DFT results

La2Ni4CuP3 (P-4m2) / r²SCAN / shear modulus 63.1 GPa / Young's modulus 164 GPa / Poisson ratio 0.30 / density 7.23 g/cm³ / hydrostatic bulk modulus 140 GPa / universal anisotropy index 0.36